Within r²SCAN, Y5Sc4Pd4 (I4/m) is found to have a field gradient Vzz (Sc) of 1.96 ×10²¹ V/m², a field gradient's asymmetry (Sc) of 0.08, a quadrupole coupling size (Sc) of 10.4 MHz, a highest NQR line (Sc) of 2.23 MHz, a field gradient Vzz (Pd) of -9.87 ×10²¹ V/m² and a field gradient's asymmetry (Pd) of 0.94. Within r²SCAN, La2AgMnSe5 (Cmcm) is found to have an elastic constant (C44) of 21.3 GPa, an elastic constant (C55) of 16.6 GPa and an elastic constant (C66) of 23.8 GPa. Within AM05, Sb substituting for Sn (6-fold site) in LaRuSn3 (I4mm) (1 in 15) is found to have a density of states within about 0.4 eV of the Fermi level of 0.441 states/eV per atom. Within r²SCAN, InGa₄P₅ (R3m) (uniaxial [0001] strain of +2%) is found to have a calculated band gap of 1.43 eV. LaScO₃ on 4H-SiC was studied in r2SCAN with hybrid band edges (remark: a learned potential made the glass; this method failed a lab check: barrier for electrons), where its electron barrier equals 0.0300 eV. Y₆Ni₂Ru (Immm) was studied in r²SCAN, where its plasma frequency equals 1.72 eV, its rms Fermi velocity equals 1.73 ×10⁵ m/s, its resistivity times mean free path equals 31.7 ×10⁻¹⁶ Ω m², its lowest plasma frequency equals 1.40 eV, its highest plasma frequency equals 1.98 eV and its resistivity times mean free path along best axis equals 24.8 ×10⁻¹⁶ Ω m². Within HISS, MnBiSbO₆ (P312) is found to have a net moment of 0.56 μB per atom. U₂Co₂Sn (P4/mbm) was studied in r²SCAN, where its nearest neighbours (U–Co) equals 2.70 Å and its nearest neighbours (Co–Sn) equals 2.82 Å. CuRhAsO₆ (P3̄1c) was studied in r²SCAN, where its site moments (Cu) equals 0.85 μB, its site moments (Rh) equals 0.65 μB and its site moments (O) equals 0.21 μB. Within r2SCAN with the gap of HSE06, with independent particles, La3BiS6 (Pmn21) is found to have a film's extinction coefficient k at 248 nm of 1.95 and a film's refractive index n at 248 nm of 2.58. CsLiSnBr₄Cl₂ (C2) was studied in AM05, where its energy of formation equals -1.26 eV per atom. a LaSn₃ contact to GaN (101̄0) was studied in r²SCAN, where its interface energy equals 0.83 J/m². GaAlB₂N₄ (R3m) (-1% (0001) biaxial strain) was studied in HSE, where its calculated band gap equals 3.89 eV. Within r2SCAN+rVV10 with HSE06 band edges, Al at the Sn position in stannic iodate (Sn(IO₃)₄) (P1̄) is found to have a unpaired electrons (charge +2) of 1, a unpaired electrons (charge +1) of 0.00, a unpaired electrons (charge 0) of 1 and a unpaired electrons (charge -1) of 0.00. Within DFT-LDA, PdAuIn₂ (P3̄m1) (+3% (0001) biaxial strain) is found to have a lowest optical phonon at the zone centre (negative if imaginary) of 86.67 cm⁻¹. TbPd₂Cu₃ (P6/mmm) was studied in r²SCAN (remark: 4f levels left out), where its calculated band gap equals 0.00 eV. Within r²SCAN, Rh₂Pd (P3̄m1) is found to have a reflectance (450 nm) of 75 %, a reflectance (550 nm) of 80 %, a reflectance (633 nm) of 81 % and a reflectance (650 nm) of 81 %. The H interstitial in ScAl₃N₄ (Cm) (in the growth environment that most promotes this defect) was studied in r2SCAN with HSE06 band edges, where its formation energy with Fermi level in mid gap equals 1.44 eV. SrPtIn₂ (Cmcm) was studied in r²SCAN, where its mean on site force constant (Sr) equals 65 N/m, its mean on site force constant (Pt) equals 97 N/m and its mean on site force constant (In) equals 85 N/m. Within r2SCAN+D3(BJ), C₆H₈B₂O₄ (P1̄) is found to have an energy of formation of -0.77 eV per atom. Within r2SCAN+D3(BJ), Hf₂ZrS₄Se₂ (Cm) (remark: doubtful) is found to have a mean electron mass of 0.59 electron masses. P4/nmm BaZrN2(001) on Ima2 Ba2In2O5(100) was studied in r2SCAN+rVV10, where its shortest distance across equals 2.08 Å and its interface dipole equals -1.29 eV. MgZnSnSe₄ (I4̄) was studied in r2SCAN + spin-orbit coupling, where its undoped Seebeck coefficient (900 K) equals -555 μV/K. Within r²SCAN, La3Ir2Si2 (Cmcm) is found to have an absorption of a small sphere in water (400 to 700 nm) of 14 μm²/μm³ and an absorption of a small sphere in water (700 to 1350 nm) of 6.2 μm²/μm³.